Computed values

InGaTe2 (space group R-3m, no. 166) was studied in CHGNet 0.3.0 (machine-learned potential), where its unit cell volume (hexagonal axes) equals 361.6 Å³ and its number of formula units Z equals 3. Within DFT-r2SCAN, La2NiGa12 (space group P4/nbm) is found to have a unit cell volume of 568.2 Å³ and a number of formula units Z of 2. TiW2 (space group P-3m1, no. 164) was studied in DFT-r2SCAN, where its unit cell volume (Z = 1) equals 47.78 Å³. Within DFT-PBEsol, Rh2CdIn3 (space group Fmmm) is found to have a unit cell volume of 495.5 Å³, a number of atoms in the cell of 24 and a volume per atom of 20.64 Å³.